Within r2SCAN, harmonic, Be3 N10 Si5 Zn2 (I4̄, no. 82) is found to have a r2SCAN ratio of the top to the bottom of the first phonon gap (1 if gapless) of 1.1, a r2SCAN-calculated energy of zero-point motion of 106.5 meV per atom and a r2SCAN phonon entropy Sph(298 K) of 190 J/(mol K). Within r2SCAN+rVV10, harmonic, Ag2 Cs1 S1 Se3 V1 (C2, no. 5) is found to have a r2SCAN ratio of the top to the bottom of the first phonon gap (1 if gapless) of 1.06, a r2SCAN-calculated energy of zero-point motion of 27.8 meV per atom and a r2SCAN phonon entropy Sph(298 K) of 325.6 J/(mol K). Ba2GaPbN (P21/m) was studied in r2SCAN+rVV10, harmonic, where its r2SCAN ratio of the top to the bottom of the first phonon gap (1 if gapless) equals 1.3, its r2SCAN-calculated energy of zero-point motion equals 26.8 meV per atom and its r2SCAN phonon entropy Sph(298 K) equals 210.0 J/(mol K). Experimentally, AlSb (zincblende, F-43m) has a standard entropy of 63 J/(mol K) (298 K). Within r2SCAN, harmonic, wurtzite AlSb is found to have a r2SCAN ratio of the top to the bottom of the first phonon gap (1 if gapless) of 1.88, a r2SCAN-calculated energy of zero-point motion of 36.8 meV per atom and a r2SCAN phonon entropy Sph(298 K) of 64.6 J/(mol K). N5 Sc1 Ti4 (Immm, no. 71) was studied in r2SCAN, harmonic, where its r2SCAN ratio of the top to the bottom of the first phonon gap (1 if gapless) equals 1.09, its r2SCAN-calculated energy of zero-point motion equals 73.2 meV per atom and its r2SCAN phonon entropy Sph(298 K) equals 150 J/(mol K). TaReSi (P-62m) was studied in r2SCAN+rVV10, harmonic, where its r2SCAN ratio of the top to the bottom of the first phonon gap (1 if gapless) equals 1.73, its r2SCAN-calculated energy of zero-point motion equals 40.8 meV per atom and its r2SCAN phonon entropy Sph(298 K) equals 89.7 J/(mol K). Within harmonic phonons (r2SCAN, with PBEsol+U's Born charges), Fe1 S14 Si2 Y6 (P3, no. 143) is found to have a r2SCAN ratio of the top to the bottom of the first phonon gap (1 if gapless) of 1.19, a r2SCAN-calculated energy of zero-point motion of 42.2 meV per atom, a r2SCAN phonon entropy Sph(298 K) of 642 J/(mol K) and a constant-volume heat capacity at 298 K (r2SCAN, harmonic approximation) of 511 J/(mol K). Al6 Fe1 Ga2 (P6̄2m, no. 189) was studied in r2SCAN, harmonic, where its r2SCAN ratio of the top to the bottom of the first phonon gap (1 if gapless) equals 1, its r2SCAN-calculated energy of zero-point motion equals 39.6 meV per atom and its r2SCAN phonon entropy Sph(298 K) equals 252.0 J/(mol K).